crystal, symmetry, system, functional, remark, result
Pt₂Al, "I4/mmm, tetragonal", -, rSCAN, -, "resistivity times mean free path, ρλ (in the basal plane) 9.228 10⁻¹⁶ Ω m²; resistivity times mean free path, ρλ (along c) 8.280 10⁻¹⁶ Ω m²"
BaZr₂F₁₀, "C2/c, monoclinic", -, r2SCAN, -, electronic permittivity 2.32; ionic permittivity 5.73; refractive index 1.52; birefringence 0.011; reflectance below the gap 0.043; electronic polarisability 14.6 Å³ per formula unit
HfRu₂P₂, "I4/mmm, tetragonal", -, PBEsol, without LO-TO splitting, top optical phonon 552 cm⁻¹
La₂YGa₂, "C2/m, monoclinic", -, r2SCAN, -, field gradient Vzz (Y) -1.82 ×10²¹ V/m²; field gradient's asymmetry (Y) 0.63
cubic CaCrO₃, -, -, SCAN+rVV10, not the ground state, energy of formation -2.70 eV per atom
Heusler Ni₂TiIn, -, -, BLYP, -, spin moment of Ni 0.00 μB; spin moment of Ti 0.00 μB
aluminum antimonide (110) (F4̄3m)/cadmium tin phosphide (101) (I4̄2d), -, -, r²SCAN+rVV10 with HSE06 band edges, -, valence offset (film less substrate) 0.89 eV; conduction offset (film less substrate) 1.24 eV
CaRh₃Zn₂, "P6/mmm, hexagonal", -, r2SCAN, -, mean Bader charge (Ca) 1.45 e; mean Bader charge (Rh) -0.63 e; mean Bader charge (Zn) 0.23 e
NiGaGe, "R3̄m, rhombohedral", -, r2SCAN, -, field gradient Vzz (Ni) 0.34 ×10²¹ V/m²; field gradient's asymmetry (Ni) 0.00; quadrupole coupling size (Ni) 1.32 MHz; highest NQR line (Ni) 0.660 MHz; field gradient Vzz (Ga) -0.71 ×10²¹ V/m²; field gradient's asymmetry (Ga) 0.00
KNa2AuO2, Pnnm, -, r2SCAN, -, hole mass (along c) 7.0 m_e; hole mass (along a) 12 m_e; hole mass (along b) 34 m_e
Hg₇ZnSe₃Te₅, "Cm, monoclinic", "neutral Va(Hg) defect (site 4 of 7), vs. pure elements, 48 atoms/cell", BEEF-vdW, doubtful: it includes the strain energy of another functional's geometry, defect formation energy 0.47 eV
YZr₈, "P6/mmm, hexagonal", -, MACE-MPA-0 (machine-learned potential), -, bulk modulus 87 GPa
Y₂Bi₂O, "C2/m, monoclinic", -, r²SCAN+rVV10, -, states at the Fermi level 0.22 per eV per atom
Ba₂Fe(BO₃)₂, "P1̄, triclinic", -, HSE06, -, electronic permittivity 3.34; refractive index 1.83; birefringence 0.110; reflectance below the gap 0.086; electronic polarisability 14.8 Å³ per formula unit
YCu₂O₄(111̄) surface, "C2/c, monoclinic", "O termination above YO, from the bulk band edges", HSE06, -, surface ionization energy 6.28 eV
Ca₂SnGeS₄, "P2/m, monoclinic", -, HSE06, -, lowest optical phonon at the zone centre (negative if imaginary) -80.85 cm⁻¹
ordered In₀.₅Al₀.₅P, "P4̄m2, tetragonal", Pᵢ defect, HSE06, -, zero phonon line (hole capture at charge 0) 1.16 eV; relaxation energy (hole capture at charge 0) 0.77 eV
TmAgSi, P-62m, holes, HSE06, -, Seebeck coefficient at 600 K (doping 1e+18 per cm³) -17 μV/K; Seebeck coefficient at 600 K (doping 1e+19 per cm³) -17 μV/K; Seebeck coefficient at 600 K (doping 1e+20 per cm³) -11 μV/K; Seebeck coefficient at 600 K (doping 1e+21 per cm³) 48 μV/K
C₄H₆O₂, "Fdd2, orthorhombic", -, HSE06+D3(BJ), -, theoretical band gap 6.22 eV
Cd₃BeS₄, "P4̄3m, cubic", -, HSE06, -, theoretical band gap 2.76 eV
Nb₆VRh, "Pm3̄, cubic", -, r2SCAN, -, nearest neighbours (Nb–Nb) 2.58 Å; nearest neighbours (Nb–Rh) 2.89 Å; nearest neighbours (Nb–V) 2.89 Å
RhSbS₄, "C2/m, monoclinic", -, HSE06+SOC, -, "undoped Seebeck coefficient (best conducting, 900 K) 780 μV/K; undoped Seebeck coefficient (second, 900 K) 117 μV/K; undoped Seebeck coefficient (third, 900 K) -354 μV/K"
AlCr4S8, F-43m, -, r2SCAN, -, absorption of a small sphere in water (400 to 700 nm) 7.7 μm²/μm³; absorption of a small sphere in water (700 to 1350 nm) 1.9 μm²/μm³
Na₂TlNbSe₄, "Fmm2, orthorhombic", -, r²SCAN+rVV10 shifted to the HSE06 gap, -, theoretical onset above band gap 0.05 eV; onset of direct absorption at 10 per μm 2.42 eV; direct absorption at 589 nm 0.00 per μm; efficiency of an ideal solar cell 0.5 μm thick by direct absorption 17.8 %
TiTa₁₄W, "Cmmm, orthorhombic", -, r2SCAN, -, energy of formation 0.00 eV per atom
LaYCu₂Bi₄, "P4mm, tetragonal", -, r²SCAN+rVV10, -, reflectance (450 nm) 55 %; reflectance (550 nm) 52 %; reflectance (633 nm) 52 %; reflectance (650 nm) 52 %
P63mc AlN(11-20) on Fm-3m KBr(100), -, -, r²SCAN+rVV10 with HSE06 band edges, -, valence offset (film less substrate) 0.98 eV; conduction offset (film less substrate) 1.10 eV
Ca₃Zn₈(001) surface, "Immm, orthorhombic", Zn termination above Zn and Ca, r2SCAN, -, work function 3.79 eV
CdNiSnO₄, "Imma, orthorhombic", -, r²SCAN+U, -, "sizes of spin moments (with spin-orbit coupling, Ni) 1.70 μB"
CaBi2O6, P42/mnm, electrons, r²SCAN+SOC, "The undoped crystal's own electrons and holes change the coefficient by 10 μV/K or more up to 10¹⁸ per cm³ at 300 K, up to 10¹⁹ at 600 K and up to 10¹⁹ at 900 K, and the second set's often at heavier doping and lower temperature too. Those values hang on the gap, and on giving electrons and holes the same relaxation time. r2SCAN usually makes a gap too narrow. HSE06 gives these bands a gap of 0.99 eV", Seebeck coefficient at 300 K (doping 1e+18 per cm³) -213 μV/K; Seebeck coefficient at 300 K (doping 1e+19 per cm³) -142 μV/K; Seebeck coefficient at 300 K (doping 1e+20 per cm³) -41 μV/K
La₄IrCu, "P2₁/m, monoclinic", -, r2SCAN, -, mean Bader charge (La) 0.92 e; mean Bader charge (Ir) -2.18 e; mean Bader charge (Cu) -1.51 e
AuGaS₂, "Cc, monoclinic", "Gaᵢ defect, under the most favorable growth conditions for the defect", r²SCAN with HSE06 band edges, -, formation energy with Fermi level in mid gap 3.04 eV